Simulation summary

Calculations on Al3 As2 Sb1 [Cmcm, No. 63] with MACE-MPA-0 (machine-learned potential) yield a volume of the unit cell (Z = 4) of 480.4 Å³ and a volume per atom of 20.02 Å³.
Calculations on Mg4 Se3 Te1 [R3m, No. 160] with BEEF-vdW yield a volume of the unit cell (hexagonal axes) of 695.0 Å³ and a number of formula units Z of 3.